Computed values

At the r2SCAN level, Pd8Au2B (space group Imm2) shows an unscreened plasma energy of the conduction electrons of 4.00 eV, a lowest bare plasma energy over all polarisations of 3.33 eV, a plasmonic figure of merit −ε′/ε″ at 633 nm of 0.32, a total solar absorptance of an opaque surface of 35 %, a T_lum (film thickness 10 nm) of 24 % and a spectral width of the indefinite-permittivity range of 0.00 eV.
According to r2SCAN+rVV10, Cu2CdGeSe3S (space group Cm) has a shear modulus of elasticity of 25 GPa and a Young's modulus E of 68 GPa.